Computed values

HfIrGe (P-6m2, No. 187) / vdW-DF-cx / minimum optical phonon frequency ω<sub>min</sub> at the Γ point (imaginary modes negative) 99.64 1/cm
ordered Cd<sub>0.5</sub>Hg<sub>0.5</sub>Se (I-42d, No. 122) / PBEsol / minimum optical phonon frequency ω<sub>min</sub> at the Γ point (imaginary modes negative) 24.44 1/cm
MoIn<sub>2</sub>SbO<sub>8</sub> (Cmmm, No. 65) / PBEsol (remark: not the ground state) / minimum optical phonon frequency ω<sub>min</sub> at the Γ point (imaginary modes negative) 106.5 1/cm
RuNiSn<sub>4</sub> (R-3m, No. 166) / PBEsol / minimum optical phonon frequency ω<sub>min</sub> at the Γ point (imaginary modes negative) 69.24 1/cm
Al2AsSb (C222) / PBEsol / minimum optical phonon frequency ω<sub>min</sub> at the Γ point (imaginary modes negative) 67.21 1/cm
Cd<sub>2</sub>AlBiO<sub>6</sub> (R3, No. 146) / r2SCAN / minimum optical phonon frequency ω<sub>min</sub> at the Γ point (imaginary modes negative) 87.02 1/cm
ordered Al<sub>0.25</sub>In<sub>0.75</sub>P<sub>0.75</sub>Sb<sub>0.25</sub> (Pm, No. 6), -1.2% [100] uniaxial strain / r2SCAN / minimum optical phonon frequency ω<sub>min</sub> at the Γ point (imaginary modes negative) 48.79 1/cm
In2Al2P3Sb (R3m), -1% biaxial strain in the (11-20) plane / HSE06 / minimum optical phonon frequency ω<sub>min</sub> at the Γ point (imaginary modes negative) 44.33 1/cm
BaCa2S3 (Immm) / PET-OMat-S (machine-learned potential) / minimum optical phonon frequency ω<sub>min</sub> at the Γ point (imaginary modes negative) -55.02 1/cm
SrGa<sub>2</sub>Bi (P4/mmm, No. 123) / HSE06 / minimum optical phonon frequency ω<sub>min</sub> at the Γ point (imaginary modes negative) -52.91 1/cm
Nb7Ge (Pm-3) / PBEsol / minimum optical phonon frequency ω<sub>min</sub> at the Γ point (imaginary modes negative) 122.7 1/cm
AuBO2 (C2/c) / rVV10 / minimum optical phonon frequency ω<sub>min</sub> at the Γ point (imaginary modes negative) 87.43 1/cm
ordered Rb<sub>2</sub>Te<sub>0.5</sub>Se<sub>0.5</sub> (P4/mmm, No. 123) / PET-OMAD-S (machine-learned potential) / minimum optical phonon frequency ω<sub>min</sub> at the Γ point (imaginary modes negative) 50.59 1/cm
InGa<sub>5</sub>Sb<sub>6</sub> (P3m1, No. 156) / r2SCAN / minimum optical phonon frequency ω<sub>min</sub> at the Γ point (imaginary modes negative) 27.62 1/cm / Tr(κ<sub>L</sub>)/3 at 300 K 14.72 W/m-K / 300 K lattice thermal conductivity (LTC) transverse to the c axis 16.83 W/m-K / directionally averaged lattice thermal conductivity at 300 K without isotope scattering 14.95 W/m-K
K<sub>2</sub>Li<sub>4</sub>BiSb (Pmm2, No. 25), -2.25% [001] uniaxial strain / PBEsol / minimum optical phonon frequency ω<sub>min</sub> at the Γ point (imaginary modes negative) 62.14 1/cm
Ag<sub>3</sub>As (Pmmn, No. 59) / PBEsol / minimum optical phonon frequency ω<sub>min</sub> at the Γ point (imaginary modes negative) 46.12 1/cm